crystal  symmetry  theory  result
triclinic CoTi$_6$N  P$\bar{1}$  r2SCAN meta-GGA  cell volume V 116.3 Å³; number of formula units Z 1; volume per atom 14.54 Å³
Pd4Ni2Sn3  Amm2  r2SCAN meta-GGA  cell volume V (18 atoms) 291.0 Å³; volume per atom 16.17 Å³
trigonal TiCa$_2$F$_6$  P$\bar{3}$m1  r2SCAN+U  cell volume V 114.7 Å³; number of formula units Z 1
hexagonal LiAg$_2$Sb  P6$_3$/mmc  vdW-DF-cx  cell volume V 160.7 Å³; number of formula units Z 2
AsAlNP  R3m  PET-MAD-S 1.6 (machine-learned potential)  cell volume V (hexagonal axes, Z = 3) 199.9 Å³
Mo$_6$ZnSe$_8$ Chevrel phase  -  r2SCAN meta-GGA  cell volume V (hexagonal axes, 45 atoms) 930.2 Å³
rhombohedral InAlPAs  R3m  SevenNet-l3i5 (machine-learned potential)  cell volume V (hexagonal axes, 12 atoms) 300.6 Å³
Mn2B  I4/mcm  PET-OMAD-S (machine-learned potential)  cell volume V 101.9 Å³; number of formula units Z 4